Calculations on Sr3Pd2Sn4 [C2/m] with r²SCAN yield an energy above the hull (EAH) of 37 meV/atom, a cohesive energy per atom of 3.69 eV atom⁻¹, a N(EF) of 0.24 per eV per atom, a bare electronic specific heat coefficient γ of 5.13 mJ/(mol K²), a density ρ of 6.47 g/cm^3 and a ΔHf (incl. SOC) of -0.729 eV atom⁻¹. Calculations on ErZnTl [P63/mmc] with r²SCAN (remark: 4f levels left out) yield an energy above the hull (EAH) of 60 meV/atom, a N(EF) of 0.48 per eV per atom, a bare electronic specific heat coefficient γ of 3.39 mJ/(mol K²), a density ρ of 10.9 g/cm^3 and a ΔHf (incl. SOC) of -0.396 eV atom⁻¹. With r²SCAN+U, we obtain for FeRu3O6 [#65] an energy above the hull (EAH) of 162 meV/atom, a N(EF) of 0.35 per eV per atom, a bare electronic specific heat coefficient γ of 8.3 mJ/(mol K²) and a density ρ of 6.83 g/cm^3. With r²SCAN, we obtain for PdPtGe2 [#164] an energy above the hull (EAH) of 69 meV/atom, a cohesive energy per atom of 4.78 eV atom⁻¹, a N(EF) of 0.45 per eV per atom, a bare electronic specific heat coefficient γ of 4.24 mJ/(mol K²), a density ρ of 10.88 g/cm^3 and a ΔHf (incl. SOC) of -0.380 eV atom⁻¹. With r²SCAN, we obtain for Mg4Au3Ga [#123] an energy above the hull (EAH) of 24 meV/atom, a cohesive energy per atom of 2.98 eV atom⁻¹, a N(EF) of 0.29 per eV per atom, a bare electronic specific heat coefficient γ of 5.52 mJ/(mol K²), a density ρ of 8.86 g/cm^3 and a ΔHf (incl. SOC) of -0.498 eV atom⁻¹. With r²SCAN, we obtain for CaMg2Ge2 [P4/nmm] an energy above the hull (EAH) of 98 meV/atom, a cohesive energy per atom of 3.07 eV atom⁻¹, a N(EF) of 0.25 per eV per atom, a bare electronic specific heat coefficient γ of 2.90 mJ/(mol K²) and a density ρ of 3.48 g/cm^3. Calculations on Y3Au2Ga9 [#71] with r²SCAN yield an energy above the hull (EAH) of 19 meV/atom, a cohesive energy per atom of 3.78 eV atom⁻¹, a N(EF) of 0.28 per eV per atom, a bare electronic specific heat coefficient γ of 9.2 mJ/(mol K²), a density ρ of 8.12 g/cm^3 and a ΔHf (incl. SOC) of -0.597 eV atom⁻¹. Calculations on BaSrAl2Ge2 [#164] with r²SCAN yield an energy above the hull (EAH) of 3 meV/atom, a cohesive energy per atom of 3.69 eV atom⁻¹, a N(EF) of 0.43 per eV per atom, a bare electronic specific heat coefficient γ of 6.06 mJ/(mol K²) and a density ρ of 4.35 g/cm^3. Calculations on Zr2Au [C2/m] with r²SCAN yield an energy above the hull (EAH) of 0.0 meV/atom, a cohesive energy per atom of 5.39 eV atom⁻¹, a N(EF) of 0.47 per eV per atom, a bare electronic specific heat coefficient γ of 3.30 mJ/(mol K²), a density ρ of 9.98 g/cm^3 and a ΔHf (incl. SOC) of -0.476 eV atom⁻¹. Calculations on CrPdPt2 [#123] with r²SCAN yield an energy above the hull (EAH) of 0.0 meV/atom, a cohesive energy per atom of 5.07 eV atom⁻¹, a N(EF) of 0.59 per eV per atom, a bare electronic specific heat coefficient γ of 5.52 mJ/(mol K²), a density ρ of 15.59 g/cm^3 and a ΔHf (incl. SOC) of -0.324 eV atom⁻¹. Calculations on Ca3PtAu3 [C2/m] with r²SCAN yield an energy above the hull (EAH) of 43 meV/atom, a cohesive energy per atom of 4.00 eV atom⁻¹, a N(EF) of 0.31 per eV per atom, a bare electronic specific heat coefficient γ of 5.18 mJ/(mol K²), a density ρ of 9.12 g/cm^3 and a ΔHf (incl. SOC) of -0.818 eV atom⁻¹. With r²SCAN, we obtain for Pt12Zn3Al [P4/mmm] an energy above the hull (EAH) of 4 meV/atom, a cohesive energy per atom of 5.21 eV atom⁻¹, a N(EF) of 0.78 per eV per atom, a bare electronic specific heat coefficient γ of 29.6 mJ/(mol K²), a density ρ of 18.03 g/cm^3 and a ΔHf (incl. SOC) of -0.427 eV atom⁻¹. Calculations on VCrIrAl [#216] with r²SCAN yield an energy above the hull (EAH) of 48 meV/atom, a cohesive energy per atom of 5.26 eV atom⁻¹, a N(EF) of 0.51 per eV per atom, a bare electronic specific heat coefficient γ of 4.84 mJ/(mol K²), a density ρ of 10 g/cm^3 and a ΔHf (incl. SOC) of -0.542 eV atom⁻¹. With r²SCAN, we obtain for BiAlAsO6 [#163] an energy above the hull (EAH) of 74 meV/atom, a cohesive energy per atom of 4.67 eV atom⁻¹, a N(EF) of 0.22 per eV per atom, a bare electronic specific heat coefficient γ of 4.59 mJ/(mol K²), a density ρ of 6.81 g/cm^3 and a ΔHf (incl. SOC) of -1.741 eV atom⁻¹. With r²SCAN, we obtain for CaMg2Zn [#63] an energy above the hull (EAH) of 0.0 meV/atom, a cohesive energy per atom of 1.92 eV atom⁻¹, a N(EF) of 0.51 per eV per atom, a bare electronic specific heat coefficient γ of 4.84 mJ/(mol K²) and a density ρ of 2.65 g/cm^3. Calculations on NbRhIrCu [#216] with r²SCAN yield an energy above the hull (EAH) of 54 meV/atom, a cohesive energy per atom of 6.12 eV atom⁻¹, a N(EF) of 0.18 per eV per atom, a bare electronic specific heat coefficient γ of 1.68 mJ/(mol K²), a density ρ of 13.03 g/cm^3 and a ΔHf (incl. SOC) of -0.397 eV atom⁻¹.